At the DFT-r2SCAN level, HoPd2Ge2 (I4/mmm) shows a high-energy cut-off of the phonon spectrum of 35 meV.
According to PBEsol+SOC, L12 Tl3La (Pm-3m) has a high-energy cut-off of the phonon spectrum of 15 meV.
At the DFT-r2SCAN level, InPdY (P-62m) shows a high-energy cut-off of the phonon spectrum of 23 meV.
At the DFT-r2SCAN level, Mo4Ti (R-3m) shows a high-energy cut-off of the phonon spectrum of 36 meV.
According to DFT-r2SCAN, Pd3Ca2Ge (R-3m) has a high-energy cut-off of the phonon spectrum of 30 meV.
According to DFT-r2SCAN, Al4InRh5 (P4/mmm) has a high-energy cut-off of the phonon spectrum of 50 meV.
At the DFT-r2SCAN level, D023-Ga3Zr (I4/mmm) shows a high-energy cut-off of the phonon spectrum of 32 meV.
At the PBEsol+SOC level, Ir2BaP2 (I4/mmm) shows a high-energy cut-off of the phonon spectrum of 53 meV.